## Mg3In2Se6 (space group R3)
r²SCAN+rVV10 results
B_0: 35 GPa

## Y2NpPuO8 (space group P-1), 237Np Mössbauer spectrum
r2SCAN results
isomer shift (IS) at the Np site relative to NpAl2: -31 mm/s

## PtAsS4 (space group C2/m, #12)
r²SCAN+rVV10 results
second-order elastic constant C46: -5.4 GPa

## SiO2 (space group P21/c, #14), -0.8% (001) biaxial strain
non-SCC DFTB (tight binding) results
E(ε) − E(0): 0.035 meV/atom
half-trace of the in-plane stress tensor (compression negative): -0.226 GPa

## I-42m Cu2CdSnS4(001) on P-43m Cu3VS4(100)
r²SCAN+rVV10 results
shortest interfacial contact distance: 2.26 Å

## TlBiTe2 (space group R3m, #160)
HISS results
remark: without LO-TO splitting
highest Γ-point phonon frequency: 123 cm⁻¹

## Na2NpGeTe4 (space group P2/m)
r²SCAN+rVV10 results
net spin moment: 0.00 μB per atom

## Bi2TeO6 (space group P21/c, #14), electrons as charge carriers
HSE06+SOC results
peak τ-scaled power factor σS²/τ at 300 K: 17 ×10¹⁰ W/(m K² s)
peak τ-scaled power factor σS²/τ at 600 K: 25 ×10¹⁰ W/(m K² s)
peak τ-scaled power factor σS²/τ at 900 K: 27 ×10¹⁰ W/(m K² s)

## Pm-3m Ni3Si(100) on I41/amd TiO2(112)
r²SCAN+rVV10 results
remark: this method failed a lab check: work of separation
ideal work of separation: 1.68 J/m^2

## amorphous La51Al34Zr15 oxide
r²SCAN+rVV10 results
remark: a learned potential made the glass
density d: 5.34 g cm⁻³

## Pd3Pt2Au (space group P4/mmm, #123)
r2SCAN results
Pd 4d contribution to N(E_F) in states per eV per Pd atom: 1.29
Pt 5d contribution to N(E_F) in states per eV per Pt atom: 1.60
Au 5d contribution to N(E_F) in states per eV per Au atom: 0.22

## Zr2PbC (space group P63/mmc, #194)
PBEsol results
net spin moment: 0.00 μB per atom

## La8CuSn2 (space group C2/m, #12)
r2SCAN results
second-order elastic constant C11: 53.7 GPa
second-order elastic constant C12: 29.4 GPa
second-order elastic constant C13: 20.5 GPa
second-order elastic constant C22: 61.9 GPa
second-order elastic constant C23: 37.6 GPa
second-order elastic constant C33: 51.1 GPa

## KCuO2 (space group Cmcm, #63), electrons as charge carriers
HSE06+SOC results
peak τ-scaled power factor σS²/τ at 300 K: 20 ×10¹⁰ W/(m K² s)
peak τ-scaled power factor σS²/τ at 600 K: 53 ×10¹⁰ W/(m K² s)
peak τ-scaled power factor σS²/τ at 900 K: 70 ×10¹⁰ W/(m K² s)

## AgNiGaF6 (space group P-31c, #163)
r²SCAN+U results
electron mass m* in the basal (ab) plane: 0.52 m₀
m_e*[001]: 0.53 m₀

## Cs2MgICl3 (space group Immm, #71)
EV93 results
mean clamped-ion dielectric constant: 2.679
directionally averaged long-wavelength refractive index: 1.637